First-principles data

MgCdS₂ [P3m1] by LDA → volume of the unit cell 184.2 Å³, number of formula units Z 2